First-principles data

We ran r2SCAN on La3AgSn2 (Pnma) and found that its 5d orbital population per La atom (occupied states) is 2.1, its occupied La 5d band centre relative to E_F is -1.69 eV, its 4f orbital population per La atom (occupied states) is 0.1, its occupied La 4f band centre relative to E_F is -1.25 eV, its 4d orbital population per Ag atom (occupied states) is 9.7 and its occupied Ag 4d band centre relative to E_F is -5.31 eV.
We ran r2SCAN on intermetallic In6Ga7 (R-3m) and found that its 4p orbital population per Ga atom (occupied states) is 1.8 and its occupied Ga 4p band centre relative to E_F is -4.19 eV.
We ran r²SCAN+rVV10 on C14H18N2O3S (P-1) and found that its 2p orbital population per C atom (occupied states) is 2.7, its occupied C 2p band centre relative to the VBM is -5.12 eV, its 1s orbital population per H atom (occupied states) is 0.7, its occupied H 1s band centre relative to the VBM is -5.51 eV, its 2p orbital population per O atom (occupied states) is 4.5 and its occupied O 2p band centre relative to the VBM is -4.08 eV.
When LuHCl (R-3m) is calculated with r²SCAN+rVV10, the 3p orbital population per Cl atom (occupied states) is 5.3 and the occupied Cl 3p band centre relative to E_F is -6.80 eV.
When Mn3TiP6Te2O24 (R3) is calculated with r²SCAN+U, the 5s orbital population per Te atom (occupied states) is 1.6, the occupied Te 5s band centre relative to the VBM is -10.39 eV, the 5p orbital population per Te atom (occupied states) is 1.8, the occupied Te 5p band centre relative to the VBM is -6.72 eV, the 2p orbital population per O atom (occupied states) is 5.0 and the occupied O 2p band centre relative to the VBM is -4.02 eV.
When cesium thallium bromide (CsTl3Br4) (Cmmm) is calculated with r²SCAN+rVV10, the 5p orbital population per Cs atom (occupied states) is 6.0, the occupied Cs 5p band centre relative to the VBM is -7.23 eV, the 6s orbital population per Tl atom (occupied states) is 2.0, the occupied Tl 6s band centre relative to the VBM is -3.70 eV, the 6p orbital population per Tl atom (occupied states) is 0.8 and the 4p orbital population per Br atom (occupied states) is 5.5.
We ran r²SCAN+rVV10 on K3Sn5Cl3F10 (Cmcm) and found that its 3p orbital population per K atom (occupied states) is 6.0, its occupied K 3p band centre relative to the VBM is -11.79 eV, its 5s orbital population per Sn atom (occupied states) is 1.7, its occupied Sn 5s band centre relative to the VBM is -3.81 eV, its 5p orbital population per Sn atom (occupied states) is 1.0 and its occupied Sn 5p band centre relative to the VBM is -3.56 eV.
When intermetallic Y2AgIn2 (Amm2) is calculated with r2SCAN, the 4d orbital population per Y atom (occupied states) is 2.1, the occupied Y 4d band centre relative to E_F is -1.91 eV, the 4d orbital population per Ag atom (occupied states) is 9.7, the occupied Ag 4d band centre relative to E_F is -5.27 eV, the 5s orbital population per In atom (occupied states) is 1.2 and the occupied In 5s band centre relative to E_F is -5.83 eV.
When intermetallic La2Ag4Zn5 (Fmmm) is calculated with r2SCAN, the 3d orbital population per Zn atom (occupied states) is 10 and the occupied Zn 3d band centre relative to E_F is -7.44 eV.
We ran r2SCAN on lanthanum iron silicide (LaFe6Si6) (P6/mmm) and found that its 3p orbital population per Si atom (occupied states) is 2.9 and its occupied Si 3p band centre relative to E_F is -4.11 eV.
We ran r2SCAN on CsRe(H3PO4)(HPO4)2 (P-1) and found that its 5p orbital population per Cs atom (occupied states) is 6.0, its occupied Cs 5p band centre relative to the VBM is -7.64 eV, its 5d orbital population per Re atom (occupied states) is 4.9, its occupied Re 5d band centre relative to the VBM is -3.63 eV, its 1s orbital population per H atom (occupied states) is 0.4 and its occupied H 1s band centre relative to the VBM is -9.59 eV.
We ran r2SCAN on magnesium indium titanium sulfide (MgInTiS4) (Imma) and found that its 5s orbital population per In atom (occupied states) is 0.9, its occupied In 5s band centre relative to the VBM is -7.24 eV, its 5p orbital population per In atom (occupied states) is 1.6, its 3d orbital population per Ti atom (occupied states) is 2.5, its occupied Ti 3d band centre relative to the VBM is -2.53 eV and its 3p orbital population per S atom (occupied states) is 4.9.
We ran r2SCAN on Sc2ZrNi4Ge2Si2 (Immm) and found that its 4s orbital population per Ge atom (occupied states) is 1.4, its occupied Ge 4s band centre relative to E_F is -9.11 eV, its 4p orbital population per Ge atom (occupied states) is 3.2, its occupied Ge 4p band centre relative to E_F is -3.11 eV, its 3p orbital population per Si atom (occupied states) is 3.2 and its occupied Si 3p band centre relative to E_F is -3.77 eV.
We ran r²SCAN+U on chromium titanium fluoride (CrTiF6) (I4/mmm) and found that its 3d orbital population per Cr atom (occupied states) is 4.2, its occupied Cr 3d band centre relative to the VBM is -1.98 eV, its 3d orbital population per Ti atom (occupied states) is 1.7, its occupied Ti 3d band centre relative to the VBM is -7.51 eV, its 2p orbital population per F atom (occupied states) is 5.6 and its occupied F 2p band centre relative to the VBM is -6.47 eV.
When intermetallic Sc12AgAl3 (P4/mmm) is calculated with r2SCAN, the 3d orbital population per Sc atom (occupied states) is 1.9, the occupied Sc 3d band centre relative to E_F is -1.03 eV, the 4d orbital population per Ag atom (occupied states) is 9.7, the occupied Ag 4d band centre relative to E_F is -4.84 eV, the 3p orbital population per Al atom (occupied states) is 2.8 and the occupied Al 3p band centre relative to E_F is -1.80 eV.
We ran r2SCAN on lanthanum nickel iridium germanide (La2NiIrGe4) (Amm2) and found that its 5d orbital population per Ir atom (occupied states) is 8.1, its occupied Ir 5d band centre relative to E_F is -2.98 eV, its 4s orbital population per Ge atom (occupied states) is 1.4, its occupied Ge 4s band centre relative to E_F is -8.86 eV, its 4p orbital population per Ge atom (occupied states) is 2.8 and its occupied Ge 4p band centre relative to E_F is -3.16 eV.
When intermetallic BaSr2Zn2 (C2/c) is calculated with r2SCAN, the 5p orbital population per Ba atom (occupied states) is 6.0, the occupied Ba 5p band centre relative to E_F is -14.39 eV, the 3d orbital population per Zn atom (occupied states) is 10 and the occupied Zn 3d band centre relative to E_F is -7.29 eV.
When intermetallic Y2CoGa8 (P4/mmm) is calculated with r2SCAN, the 4p orbital population per Ga atom (occupied states) is 2.0 and the occupied Ga 4p band centre relative to E_F is -3.54 eV.
We ran r²SCAN+rVV10 on HgSbI (C2/m) and found that its 5p orbital population per I atom (occupied states) is 5.5 and its occupied I 5p band centre relative to the VBM is -2.59 eV.
We ran r2SCAN on K2Rh2GeO6 (C2/m) and found that its 3p orbital population per K atom (occupied states) is 5.9, its occupied K 3p band centre relative to the VBM is -13.56 eV, its 4d orbital population per Rh atom (occupied states) is 7.3, its occupied Rh 4d band centre relative to the VBM is -2.01 eV, its 4s orbital population per Ge atom (occupied states) is 0.7 and its occupied Ge 4s band centre relative to the VBM is -7.81 eV.
When cesium lanthanum protactinium sulfide (Cs4La3PaS8) (R-3m) is calculated with r²SCAN+rVV10, the 5p orbital population per Cs atom (occupied states) is 6.0, the occupied Cs 5p band centre relative to E_F is -10.45 eV, the 5d orbital population per La atom (occupied states) is 1.8, the 4f orbital population per La atom (occupied states) is 0.2, the occupied La 4f band centre relative to E_F is -3.45 eV and the 6d orbital population per Pa atom (occupied states) is 2.3.
We ran r2SCAN on intermetallic NbAl10 (Fd-3m) and found that its 4d orbital population per Nb atom (occupied states) is 5.0, its occupied Nb 4d band centre relative to E_F is -2.69 eV, its 3p orbital population per Al atom (occupied states) is 2.0 and its occupied Al 3p band centre relative to E_F is -3.94 eV.
We ran r2SCAN on TlBi2NbO6 (R3) and found that its 6s orbital population per Tl atom (occupied states) is 1.9, its occupied Tl 6s band centre relative to the VBM is -3.27 eV, its 6p orbital population per Tl atom (occupied states) is 0.6, its occupied Tl 6p band centre relative to the VBM is -2.56 eV, its 6s orbital population per Bi atom (occupied states) is 1.7 and its occupied Bi 6s band centre relative to the VBM is -7.79 eV.
We ran r2SCAN on intermetallic HfPtCuZn (F-43m) and found that its 3d orbital population per Zn atom (occupied states) is 10 and its occupied Zn 3d band centre relative to E_F is -7.36 eV.